r²SCAN predicts that Al- or Ga-site B at the Al<sub>0.5</sub>Ga<sub>0.5</sub>As-on-GaAs(001) interface (1.56×10¹⁴ cm⁻²) has an energy at the Ga site in bulk GaAs relative to the main interface site of 0.00 eV, a ΔE vs. main interface site (Ga site, GaAs atomic layer 8) of 0.00 eV, a total energy with the impurity replacing Ga in the fourth atomic layer of GaAs minus that with it at the main interface site of 0.00 eV, an energy for Ga-site substitution in the second GaAs atomic layer with respect to the main interfacial site of 0.02 eV, an E(Ga site, 1st atomic layer of Al<sub>0.5</sub>Ga<sub>0.5</sub>As) − E(main interface site) of 0.07 eV and an E(Al site, 1st atomic layer of Al<sub>0.5</sub>Ga<sub>0.5</sub>As) − E(main interface site) of 0.02 eV.

r²SCAN gives TiN(111)/GaN(10-10) contact with O_N at the interface (3.03×10¹⁴ cm⁻²) (remark: the contact is strongly strained; a lone dopant may differ; an idealized interface; this method failed its lab check on Si and Ge) an energy at the N site in bulk GaN relative to the main interface site of 2.71 eV, an energy change on moving the dopant from the main interface site to the N site in the sixth atomic layer on the GaN side of 2.49 eV, an energy of the impurity replacing N in the third atomic layer of GaN with respect to the main interface site of 1.23 eV, an E(N site, 1st atomic layer of GaN) − E(main interface site) of 0.00 eV, an E(N site, 1st atomic layer of TiN) − E(main interface site) of 0.01 eV and an energy of the impurity replacing N in the third atomic layer of TiN with respect to the main interface site of 0.58 eV.

r²SCAN gives Si→P substitution at the HfSi<sub>2</sub>(010)/Si(001) junction interface (1.69×10¹⁴ cm⁻²) (remark: the contact is strongly strained; an idealized interface; this method failed its lab check) an energy at the Si site in bulk HfSi<sub>2</sub> relative to the main interface site of 0.13 eV.

r²SCAN predicts that substitutional Sn on Ge or Si sites at the Si<sub>0.5</sub>Ge<sub>0.5</sub>/Si(001) interface (1.69×10¹⁴ cm⁻²) (remark: the alloy is an ordered stand-in) has an energy at the Ge site in bulk Si<sub>0.5</sub>Ge<sub>0.5</sub> relative to the main interface site of 0.02 eV and an energy at the Si site in bulk Si<sub>0.5</sub>Ge<sub>0.5</sub> relative to the main interface site of 0.01 eV.

r²SCAN gives Sb in place of Si at the interface of NiSi(001) on Si(001) (1.12×10¹⁴ per cm²) (remark: the contact is strongly strained; a lone dopant may differ; an idealized interface; this method failed its lab check) an energy at the Si site in bulk NiSi relative to the main interface site of 1.65 eV.

r²SCAN predicts that Sc substituting for Ni at the NiGe(010)/Ge(001) interface (1.55×10¹⁴ cm⁻²) (remark: another sort of site lies lower; a lone dopant may differ; an idealized interface; this method failed its lab check) has a total energy with the impurity replacing Ge in the interior of Ge minus that with it at the main interface site of 2.60 eV, an energy for Ni-site substitution in the second NiGe atomic layer with respect to the main interfacial site of 0.00 eV, an energy for Ge-site substitution in the second NiGe atomic layer with respect to the main interfacial site of -0.14 eV, an energy of the impurity replacing Ni in the third atomic layer of NiGe with respect to the main interface site of 0.82 eV, an energy of the impurity replacing Ge in the third atomic layer of NiGe with respect to the main interface site of -0.10 eV and an energy at the Ni site in bulk NiGe relative to the main interface site of 1.33 eV.

r²SCAN gives Ti substituting for Ni at the NiGe(101)/Ge(111) interface (1.79×10¹⁴ cm⁻²) (remark: an idealized interface; this method failed its lab check) a total energy with the impurity replacing Ge in the interior of Ge minus that with it at the main interface site of 2.19 eV, an energy for Ni-site substitution in the second NiGe atomic layer with respect to the main interfacial site of 0.00 eV, an energy of the impurity replacing Ge in the third atomic layer of NiGe with respect to the main interface site of -0.10 eV and an energy at the Ni site in bulk NiGe relative to the main interface site of 0.70 eV.

HSE06 gives Al_Si substitutional impurity at the TiN(111)∥Si(111) interface (1.95×10¹⁴ cm⁻²) (remark: a lone dopant may differ; an idealized interface; the same calculation in r2SCAN failed its lab check) a total energy with the impurity replacing Si in the interior of Si minus that with it at the main interface site of 1.36 eV, a ΔE (substituting for Si in Si atomic layer 3, relative to the main interface site) of 0.29 eV and a relative energy (Si site in the 2nd Si atomic layer vs. main interface site) of 0.00 eV.

r²SCAN predicts that Mo in place of Ti at the interface of C54-TiSi2(111) on Si(001) (1.12×10¹⁴ per cm²) (remark: an idealized interface; this method failed its lab check) has a ΔE (interstitial in Si bulk minus main interface site) of 3.76 eV, a relative energy of the substitutional impurity on the Ti site in the third atomic layer of C54-TiSi<sub>2</sub>, referenced to the main interface site of 0.00 eV and an E(X_Ti, bulk C54-TiSi<sub>2</sub>) − E(main interface site) of 0.06 eV.

HSE06 predicts that TiN(111)/GaN(10-10) contact with Si_Ga at the interface (3.03×10¹⁴ cm⁻²) (remark: another sort of site lies lower; a lone dopant may differ; an idealized interface; the same calculation in r2SCAN failed its lab check on Si and Ge) has an energy at the Ga site in bulk GaN relative to the main interface site of 2.23 eV, an energy of the impurity replacing Ga in the third atomic layer of GaN with respect to the main interface site of 1.18 eV, an energy for Ga-site substitution in the second GaN atomic layer with respect to the main interfacial site of 0.00 eV and an E(Ti site, 1st atomic layer of TiN) − E(main interface site) of -0.12 eV.

HSE06 predicts that Ag(111)/Si(111) interface with B on the Si site (1.95×10¹⁴ cm⁻²) (remark: a nearly equal site gives another shift; an idealized interface; the same calculation in r2SCAN failed its lab check) has a total energy with the impurity replacing Si in the interior of Si minus that with it at the main interface site of 0.45 eV, a ΔE (substituting for Si in Si atomic layer 3, relative to the main interface site) of 0.12 eV and a relative energy (Si site in the 2nd Si atomic layer vs. main interface site) of 0.00 eV.